First-principles data

tetragonal Ba2PdGa4Ge3 in P-4m2 | r2SCAN meta-GGA | average QTAIM charge of Ba 1.25 e | average QTAIM charge of Pd -0.81 e | average QTAIM charge of Ga 0.06 e | average QTAIM charge of Ge -0.64 e
cubic Yb2FeS4 in Fd-3m, at 300 K | r2SCAN meta-GGA | median mean free path Λ of thermal energy carriers 130 nm | median group speed of heat-conducting phonon modes 2.3 km s⁻¹ | κ-weighted median phonon relaxation time 46 ps
triclinic LaVN3 in P1 | r2SCAN meta-GGA | formation energy relative to the convex hull 80 meV per atom | cohesive energy per atom 5.82 eV per atom | density 5.33 g/cm³
monoclinic Fe3Ni6Ge in P2_1/m | r2SCAN meta-GGA | V/N 11.2 Å3/atom
tetragonal Y5InAl4 in P4/mmm | r2SCAN meta-GGA | compression modulus 65 GPa
orthorhombic TiWO5 in Pnma | r²SCANh | V/N 16.6 Å3/atom
ZrTi2O in Cc | r2SCAN meta-GGA | density 5.59 g/cm³ | energy relative to competing phases 85 meV per atom | cohesive energy per atom 5.95 eV per atom | density of states at the Fermi energy 0.39 per eV per atom
monoclinic NaGaAs in C2/m | PET-MAD-S 1.6 (machine-learned potential) | V/N 23.1 Å3/atom
BiTeF in P3m1, -0.8% uniaxial strain along [11-20] | SevenNet-0+D3(BJ) (machine-learned potential) (remark: doubtful: it relaxed to a cell whose proportions differ from the given one's by over 8%) | lowest ω_opt(Γ) (< 0 if imaginary) 81.26 1/cm
orthorhombic La3ScSe4 in Cmmm | HSE06 hybrid DFT | computed band gap 0.00 eV
cubic La2Rh6P in Fm-3m | r2SCAN meta-GGA | EFG V_zz (La) 0.00 ×10²¹ V/m² | EFG V_zz (Rh) -3.40 ×10²¹ V/m² | asymmetry parameter η of the Rh EFG tensor 0.00 | EFG V_zz (P) 0.00 ×10²¹ V/m²
triclinic LuO2 in P-1, on the lattice of YO2 | GGA-PBEsol | average DOS within approximately ±0.2 eV of the Fermi level 0.431 states/eV per atom
monoclinic Sr2Ag2Au in C2/m | r2SCAN meta-GGA | V/N 27.8 Å3/atom
YZrAg6 in Pmm2 | r2SCAN meta-GGA | ρλ along the worst axis 26.2 ×10⁻¹⁶ Ω m²
orthorhombic Nd2NCl3 in Pbcn | r2SCAN meta-GGA | stiffness coefficient c44 11.9 GPa | stiffness coefficient c55 18.1 GPa | stiffness coefficient c66 35.9 GPa
orthorhombic Ti2V2CN3 in Cmmm | GGA-PBEsol | average DOS within approximately ±0.2 eV of the Fermi level 0.522 states/eV per atom | G_VRH 201.4 GPa | VRH-averaged elastic modulus E 496.1 GPa | ν_VRH 0.232 | longitudinal wave speed c_L in a polycrystal 9.958 km s⁻¹ | polycrystalline transverse sound velocity 5.885 km s⁻¹
cubic Ti3AlC4 in Pm-3m, Mn at infinite dilution | r2SCAN meta-GGA (remark: it replaces Al) | solution energy referenced to the solute chemical potential at saturation -1.21 eV | ΔV on adding the solute -2.1 Å³ per solute atom | magnetic moment of the solute atom 2.5 Bohr magnetons
hexagonal TiCo2 in P6_3/mmc | r2SCAN meta-GGA | imaginary part of the dielectric constant due to interband transitions at 3 eV 24 | imaginary part of the dielectric constant due to interband transitions at 5 eV 8.6
NiSbO4 in I41md | r²SCAN+U | imaginary part of the dielectric constant due to interband transitions at 0.5 eV 8.0 | imaginary part of the dielectric constant due to interband transitions at 0.75 eV 8.3 | imaginary part of the dielectric constant due to interband transitions at 1 eV 13 | imaginary part of the dielectric constant due to interband transitions at 1.25 eV 16 | imaginary part of the dielectric constant due to interband transitions at 1.5 eV 8.7 | imaginary part of the dielectric constant due to interband transitions at 2 eV 3.1
rhombohedral Tl2ZnGeCl6 in R-3 | r²SCAN+rVV10 shifted to the HSE06 gap | threshold energy for direct absorption of 1 per micrometer 3.57 eV | computed absorption edge offset above E_g 0.67 eV | threshold energy for direct absorption of 10 per micrometer 3.61 eV | α at 589 nm (direct transitions only) 0.00 per μm | ideal PCE at 0.5 μm absorber thickness (direct transitions only) 0.8 %
monoclinic Li2V(CO3)(PO4) in P2_1 | r²SCAN+U | m_e* along b 4.9 mₑ
monoclinic TlNiS in P2_1/c | r²SCAN+rVV10 | formation energy from the elements -0.35 eV per atom
triclinic Sn2VO3(BO3) in P-1 | r²SCAN+rVV10 | energy relative to competing phases 23 meV per atom | cohesive energy per atom 5.73 eV per atom
tetragonal MgBeGe2P4 in I-4 | strained cells' levels (r²SCAN, without spin-orbit coupling) | DP constant for holes 2.3 eV